Calculated properties

Compound	Symmetry	System	Theory	Remark	Result
orthorhombic Li$_{3}$BS$_{3}$	Pnma	Si$_{B}$ center, at the chemical potential limit most favorable to the defect	r²SCAN with HSE06 band edges	-	formation energy with Fermi level at valence band top (charge +1) -0.12 eV; formation energy with Fermi level at valence band top (charge 0) 1.85 eV; formation energy with Fermi level at valence band top (charge -1) 4.69 eV
Ca5Si2N6	C2/m	N on Si's site, site 4i at 0.35 0 0.93, in the growth that favours it most	r²SCAN with HSE06 band edges	further charges may be stable	formation energy with Fermi level at valence band top (charge +1) 2.80 eV; formation energy with Fermi level at valence band top (charge 0) 4.67 eV; formation energy with Fermi level at valence band top (charge -1) 6.02 eV; formation energy with Fermi level at valence band top (charge -2) 8.69 eV; formation energy with Fermi level at valence band top (charge -3) 10.99 eV
CuInW2O8	C2/c	Mg on Cu's site, in the growth that favours it most	r²SCAN with HSE06 band edges	further charges may be stable	formation energy with Fermi level at valence band top (charge +1) -0.46 eV; formation energy with Fermi level at valence band top (charge 0) 1.15 eV
cubic Ga$_{4}$AsP$_{3}$	P$\bar{4}$3m	As$_{P}$ center, at the chemical potential limit most favorable to the defect	r²SCAN with HSE06 band edges	-	formation energy with Fermi level at valence band top (charge 0) -0.01 eV
orthorhombic AgVO$_{3}$·H$_{2}$O	Pnma	H$_{i}$ center, at the chemical potential limit most favorable to the defect	r²SCAN+rVV10 with HSE06 band edges	-	formation energy with Fermi level at valence band top (charge +1) -1.41 eV; formation energy with Fermi level at valence band top (charge 0) 0.70 eV; formation energy with Fermi level at valence band top (charge -1) 4.77 eV
rhombohedral AgBiSe$_{2}$	R$\bar{3}$m	vanadium-for-Bi substitution, at the chemical potential limit most favorable to the defect	r²SCAN with HSE06 band edges	-	formation energy with Fermi level at valence band top (charge +2) 1.32 eV; formation energy with Fermi level at valence band top (charge +1) 1.17 eV; formation energy with Fermi level at valence band top (charge 0) 0.87 eV; formation energy with Fermi level at valence band top (charge -1) 1.27 eV
paracelsian-type SrGa$_{2}$Si$_{2}$O$_{8}$	-	Mg$_{Ga}$ center, Wyckoff 4e, fractional coordinates (0.43, 0.07, 0.73), defect formation energy minimized over allowed chemical potentials	r²SCAN with HSE06 band edges	-	formation energy with Fermi level at valence band top (charge 0) 1.57 eV; formation energy with Fermi level at valence band top (charge -1) 3.73 eV
delafossite YCuO$_{2}$	R$\bar{3}$m	V$_{O}$ center, at the chemical potential limit most favorable to the defect	r²SCAN with HSE06 band edges	further charges may be stable	formation energy with Fermi level at valence band top (charge +2) 1.57 eV; formation energy with Fermi level at valence band top (charge +1) 2.58 eV; formation energy with Fermi level at valence band top (charge 0) 3.97 eV